First-principles data

formula; space group; system; theory; remark; result
Pd4CuSe8; R-3m; -; DFT-r2SCAN; -; "electric field gradient (EFG) V_zz at copper nuclei 0.43 ×10²¹ V/m²; asymmetry parameter of the electric field gradient at Cu 0.00; unsigned quadrupole coupling constant (QCC) of Cu 2.31 MHz; highest nuclear quadrupole resonance frequency of copper 1.15 MHz"
Bi2SbS2; C2/m; -; DFT-r2SCAN; -; V/N 29.1 A^3/atom
Zr4AsN2S; P-6m2; -; DFT-r2SCAN; -; DOS(E_F) 0.42 per eV per atom
GaPtTa; P63/mmc; -; PET-OMat-S (machine-learned potential); -; ΔH_f -0.50 eV per atom
AlIrVLi; F-43m; -; DFT-PBEsol; -; V/N 13.0 A^3/atom
ZnRu2Ta; P4/mmm; -; DFT-r2SCAN; -; "unsigned quadrupole coupling constant (QCC) of Ru 73.1 MHz; highest nuclear quadrupole resonance frequency of ruthenium 21.9 MHz; electric field gradient (EFG) V_zz at zinc nuclei -0.23 ×10²¹ V/m²; asymmetry parameter of the electric field gradient at Zn 0.00; unsigned quadrupole coupling constant (QCC) of Zn 0.692 MHz; highest nuclear quadrupole resonance frequency of zinc 0.208 MHz"
SnCdPbS3; P3m1; +1.5% biaxial strain in the (0001) plane, other dimensions held; SevenNet-0 (machine-learned potential); without LO-TO splitting; highest phonon wavenumber at q = 0 (without LO–TO splitting) 235 cm^-1
BaAgScS3; P21/m; holes; r2SCAN+SOC; The undoped crystal's own electrons and holes change the coefficient by 10 μV/K or more up to 10¹⁸ per cm³ at 900 K, and the second set's often at heavier doping and lower temperature too. Those values hang on the gap, and on giving electrons and holes the same relaxation time. r2SCAN usually makes a gap too narrow. HSE06 gives these bands a gap of 1.66 eV; "900 K Seebeck coefficient when doped to 1e+18 carriers per cubic centimeter 575 uV/K; 900 K Seebeck coefficient when doped to 1e+19 carriers per cubic centimeter 459 uV/K; 900 K Seebeck coefficient when doped to 1e+20 carriers per cubic centimeter 265 uV/K; 900 K Seebeck coefficient when doped to 1e+21 carriers per cubic centimeter 84 uV/K"